Computed values

DFT-r2SCAN predicts that HfCoIrIn [F-43m, cubic] has a density of states at the Fermi energy including spin-orbit interaction of 0.28 per eV per atom. DFT-r2SCAN gives V₃Mo₃Ru [P2₁/m, monoclinic] a partial DOS of V 3d states at EF per eV and V atom of 0.61, a partial DOS of Mo 4d states at EF per eV and Mo atom of 0.34 and a partial DOS of Ru 4d states at EF per eV and Ru atom of 0.33.